Compound; Space group; Functional; Result
Ba-Os-Al compound BaOs2Al9; P6/mmm, No. 191; r2SCAN meta-GGA; "cell volume V 235.6 Å³; number of atoms in the cell 12"
Mg8O7(OH)2; Cm, No. 8; r²SCAN+rVV10; cell volume V (38 atoms) 335.2 Å³